[r²SCAN+U] Mn2AlO2(PO4) in C2: ρ = 3.68 g/cm³
[r²SCAN] Sr5CaPb3 in Imm2: ρ = 4.78 g/cm³, formation energy ΔEcp relative to the most competing phases = 44 meV/atom, E_coh = 2.86 eV/atom
[GGA-PBE] double perovskite LiBa2OsO6: ρ = 6.94 g/cm³, E_coh = 5.32 eV/atom, density of states at the Fermi level = 0.53 per eV per atom
[PET-OMAD-S+D3(BJ) (machine-learned potential)] AsSbSeTe2 in R3m, 2D form, 2-layer stack: cleavage energy Ecl = 0.77 J m-2
[r²SCAN] Na7Li in Pm-3: ρ = 0.97 g/cm³, formation energy ΔEcp relative to the most competing phases = 35 meV/atom, E_coh = 1.10 eV/atom, density of states at the Fermi level = 0.44 per eV per atom
[GGA-PBEsol] barium carbonate in R3m, uniaxially strained by +4.5% along [0001] (remark: doubtful): directionally averaged hole effective mass (harmonic mean) = 2.364 m₀
[r²SCAN+rVV10] AgTi2TaS6 (0001) surface in P3m1: surface energy σ = 0.21 J m-2
[DFT-LDA] Zn2Ta2O7 in Fd-3m (remark: doubtful: it includes the strain energy of another functional's geometry): formation enthalpy = -2.46 eV/atom
[r²SCAN] BaPbZr2O6 in P4/mmm (remark: doubtful): average volume per atom = 14.6 A^3/atom
[r²SCAN+U] Ni3Co2MnO8 in R-3m: formation enthalpy = -1.36 eV/atom
[r²SCAN] LiYS2 in Pnma: ρ = 3.23 g/cm³, formation energy ΔEcp relative to the most competing phases = 18 meV/atom, E_coh = 5.00 eV/atom
[G0W0 with spin-orbit coupling] mercuric chromate in Cmcm: computed band-gap energy = 2.87 eV